Computed values

Calculations on ZrTiAg2Si4 in P4mm with BLYP yield an average DOS within approximately ±0.2 eV of the Fermi level of 0.485 states/eV per atom.
Calculations on Sn2TiS3Se3 in P3m1 with r²SCAN+rVV10 yield a stiffness matrix element C13 of 11.37 GPa, a stiffness matrix element C33 of 31.08 GPa, a stiffness matrix element C44 of 8.89 GPa and a Hill-averaged Poisson ratio of 0.243.
With r²SCAN, we obtain for Cu2GaBS4 in I-4 a B/G of 2.02, a longitudinal sound velocity of 6.26 km s⁻¹, a transverse acoustic velocity of 3.42 km s⁻¹, a mean sound speed of 3.82 km s⁻¹, a Debye temperature of 449 K and a minimum lattice thermal conductivity κ_min of 1.1 W m-1 K-1.
With MS0, we obtain for chromous sulfide (CrS) in P63/mmc (remark: not the ground state; doubtful) an average DOS within approximately ±0.2 eV of the Fermi level of 0.520 states/eV per atom.
With HSE06, we obtain for UI2Br2 in C2/c a theoretical Eg (direct) of 1.99 eV.
With optB86b-vdW, we obtain for ZrTaSi in I4/mmm an average DOS within approximately ±0.2 eV of the Fermi level of 0.512 states/eV per atom and a total-energy difference E − E_P4/nmm of -7.65 meV atom⁻¹.
Calculations on CsRb5Bi2 in P3m1 with r²SCAN+rVV10 yield a G-modulus of 5.2 GPa, an elastic modulus of 13.5 GPa, a lateral contraction ratio ν of 0.29, a crystallographic density Dx of 3.96 g/cm³, a bulk modulus (K) of 10.7 GPa and an A^U of 0.81.
With PBEsol, we obtain for PbCuTiH6 in F-43m a ΔHf of 0.22 eV per atom.
Calculations on RePO5 in C2/c with r²SCAN shifted to the HSE06 gap yield a theoretical absorption edge offset above Eg of 0.08 eV, an E_onset (direct absorption, α = 10/μm) of 1.18 eV and a theoretical maximum power conversion efficiency of a 0.5 μm thick solar cell from direct absorption of 30.3 %.
Calculations on LaNiO2 in P4/mmm with BEEF-vdW (remark: in its own antiferromagnetic order) yield a magnetization M of 0.00 μB/atom.
Calculations on AgCuIn2S4 in I-42m with PBEsol yield a minimum optical phonon frequency ω_min at the Γ point (imaginary modes negative) of 48.04 cm⁻¹, a 589 nm reflectivity of 25.00 %, a refractive index at 589 nm of 2.754, an imaginary part of the refractive index at 589 nm of 0.772, a refractive index at 193 nm of 2.013 and an imaginary part of the refractive index at 193 nm of 1.888.
Calculations on B substituting for Ga (next to 3 P and 1 Sb) in Ga2Al2P3Sb in Pm (1 in 8) with HSE06 yield a theoretical widest DOS gap near the Fermi level EF of 1.010 eV and a theoretical energy gap between occupied and unoccupied states of 1.010 eV.
Calculations on Y2CuGe4O12 in P-1 with r²SCAN yield an elastic modulus c45 of -12.6 GPa, an elastic modulus c46 of 2.8 GPa and an elastic modulus c56 of -1.4 GPa.
Calculations on Y3InS6 in Cmc21 with r²SCAN yield a shortest In–S bond length of 2.43 angstrom and a shortest Y–S bond length of 2.69 angstrom.
With PBEsol+DMFT, we obtain for TaCo2B4 in Immm a maximum PM-phase persistent d-shell moment of 0.083 μ_B, a largest equal-time local magnetic moment of any d shell of 1.416 μ_B and a mass enhancement factor of 1.229.
Calculations on Ti2VPtN in P4/mmm with r²SCAN yield a cell volume per atom of 13.2 A^3/atom.
Calculations on Cd_K in KCdSb in P4/nmm with r²SCAN+rVV10 with HSE06 band edges yield a charge-state transition level (1+/0) referenced to the VBM of 0.27 eV, a charge-state transition level (1+/0) under the CBM of 0.10 eV, a charge-state transition level (0/1-) referenced to the VBM of 0.36 eV and a charge-state transition level (0/1-) under the CBM of 0.02 eV.
With r²SCAN+rVV10, we obtain for La4As2TeSe in P2/m a DOS-weighted average of E − EF over occupied As 4p states of -2.59 eV, an occupation n_5s per Te atom of 1.6, a DOS-weighted average of E − EF over occupied Te 5s states of -12.05 eV, an occupation n_5p per Te atom of 4.4, a DOS-weighted average of E − EF over occupied Te 5p states of -3.79 eV and an occupation n_4p per Se atom of 4.6.
Calculations on ZnCrSnF6 in Cc with HSE06 yield a largest sphere-integrated Cr moment magnitude of 3.08 μ_B.
With r²SCAN, we obtain for SrRhZnSn2 in P4/nmm an optical absorption per unit volume of a small spherical particle in water between 400 and 700 nm of 22 μm²/μm³ and an optical absorption per unit volume of a small spherical particle in water between 700 and 1350 nm of 6.9 μm²/μm³.
With r²SCAN, we obtain for the (101) surface plane of manganese tetraboride (MnB4) in Pnnm (spin-restricted) a work function Φ of 4.81 eV.
With r²SCAN, we obtain for Mg6Ir2B in Pmm2 a ΔHf of -0.28 eV per atom.
Calculations on Ge2V2O7 in C2/c with r²SCAN+U yield a valence-band separation Ev1 − Ev2 within the VBM spin channel of 0.00 eV.
Calculations on Ba3CaRuO6 in R-3c with r²SCAN yield an electric field gradient Vzz at Ba of -12.4 ×10²¹ V/m², an electric field gradient asymmetry η at the barium nucleus of 0.91, a magnitude of CQ(Ba) of 71.0 MHz, a highest nuclear quadrupole resonance frequency of barium of 40.1 MHz, an electric field gradient Vzz at Ca of -6.20 ×10²¹ V/m² and an electric field gradient asymmetry η at the calcium nucleus of 0.00.
With r²SCAN, we obtain for Au8In2Sb in P-1 a cell volume per atom of 20.5 A^3/atom.
Calculations on Sr3SnS4 in Pmmm with r²SCAN+rVV10 yield an electric field gradient Vzz at Sn of -2.29 ×10²¹ V/m² and an electric field gradient asymmetry η at the tin nucleus of 0.13.
With r²SCAN, we obtain for neutral V_Ge in Ni3Ge2 in Pmma (Wyckoff position 2e at (0.25, 0, 0.68), Ge-rich limit) (remark: ends as Ni on Ge's site beside a vacancy of Ni) an unrelaxed defect formation energy of 2.25 eV.
With r²SCAN, we obtain for Sc2InS4 in Fd-3m a mean on-site interatomic force constant (IFC) for Sc of 112 N/m, a mean on-site interatomic force constant (IFC) for In of 121 N/m and a mean on-site interatomic force constant (IFC) for S of 108 N/m.
With r²SCAN, we obtain for TiNbPdZn in P4mm an occupation n_3d per Zn atom of 10 and a DOS-weighted average of E − EF over occupied Zn 3d states of -7.38 eV.
Calculations on Pr2BiO2 in I4/mmm (partner: Mg(0001), face: (0 0 1)) with r²SCAN yield an adhesion work on the Mg(0001) surface (r2SCAN meta-GGA) of 1.25 J m-2 and a wetting ratio with the magnesium (0001) surface calculated using the r²SCAN meta-GGA of 1.027.
With r²SCAN, we obtain for RuSi2 in Cmce (T/K = 600) a frequency at 50% cumulative lattice thermal conductivity for 100 nm grains of 122 cm⁻¹ and a frequency at 90% cumulative lattice thermal conductivity for 100 nm grains of 290 cm⁻¹.
Calculations on Na2NiRh2Se6 in C2/m with r²SCAN shifted to the HSE06 gap yield a long-wavelength index of refraction of 3.73, an ion-clamped dielectric constant of 13.9, a refractive index at 589 nm of 3.06, a birefringence in the long-wavelength limit of 1.037, a refractive-index anisotropy at 589 nm of 0.910 and an E_onset (direct absorption, α = 1/μm) of 1.12 eV.